First-principles data

HSE06 hybrid DFT predicts that Mg2TiAl in P4/mmm has a V/N of 18.3 A^3/atom.

HSE06 hybrid DFT gives SnSi2 in I-4m2 a calculated bandgap energy of 0.82 eV.

r2SCAN meta-GGA predicts that Y₂IrCuGa₄ in No. 38 has a density of states at the Fermi level of 0.35 per eV per atom.

r2SCAN+rVV10 gives Ba₂GaSb₂ in No. 72 a shear modulus of elasticity of 16.1 GPa, an E-modulus of 41.9 GPa, a transverse contraction ratio of 0.30, a mass per unit volume of 5.39 g/cc, a bulk modulus of 34.8 GPa and a universal elastic anisotropy (A_U) of 1.6.